compound  space group  theory  optical reflectivity R at 450 nm [%]  optical reflectivity R at 550 nm [%]  optical reflectivity R at 633 nm [%]  optical reflectivity R at 650 nm [%]
Ca3Pt2Ge4  #12  r2SCAN  46  46  53  53